DFT results

- KNaCa2F2Br4 (Amm2): r²SCAN (remark: without LO-TO splitting) top optical phonon 435 cm⁻¹
- TiAgCu (I4mm): GGA-PBEsol (remark: without LO-TO splitting) top optical phonon 257 cm⁻¹
- Ta2WO8 (Cm), (001) plane strained biaxially by +0.75%: GGA-PBEsol (remark: without LO-TO splitting) top optical phonon 951 cm⁻¹
- Al3Rh2 (P-3m1): r²SCAN (remark: without LO-TO splitting) top optical phonon 348 cm⁻¹
- TaTiNb4Si4 (P4/m), -0.5% biaxial strain in the (001) plane: GGA-PBEsol (remark: without LO-TO splitting) top optical phonon 488 cm⁻¹
- InSnSb (P3m1): HSE (remark: without LO-TO splitting) top optical phonon 129 cm⁻¹
- Cs2K2ZnP2 (R-3m), +1.5% biaxial (11-20) strain at constant perpendicular cell length: GGA-PBEsol (remark: without LO-TO splitting) top optical phonon 400 cm⁻¹
- La2Co2PbSi (P4mm): HSE (remark: without LO-TO splitting) top optical phonon 229 cm⁻¹
- CuAlI4 (I-4): HSE (remark: without LO-TO splitting) top optical phonon 331 cm⁻¹
- WIr4Ag3 (I4/mmm): GGA-PBEsol (remark: without LO-TO splitting) top optical phonon 220 cm⁻¹
- PtHg4Cu3 (Pmmm): GGA-PBEsol (remark: without LO-TO splitting) top optical phonon 159 cm⁻¹
- Co4Pt (Immm), with the lattice vectors of Co4Ni: EAM (force field) (remark: without LO-TO splitting) top optical phonon 322 cm⁻¹
- ordered Cd0.25Zn0.75Se0.25Te0.75 (Amm2), (010) plane strained biaxially by -0.5%: GGA-PBEsol (remark: without LO-TO splitting) top optical phonon 197 cm⁻¹
- CuBi2F8 (C2/m): r²SCAN (remark: without LO-TO splitting) top optical phonon 547 cm⁻¹
- ordered In0.5Al0.5P (P3m1), (0001) plane strained biaxially by -1.5%: GGA-PBEsol (remark: without LO-TO splitting) top optical phonon 417 cm⁻¹
- ordered Sr2Ge0.5Si0.5B2O7 (P-4): r²SCAN (remark: without LO-TO splitting) top optical phonon 1222 cm⁻¹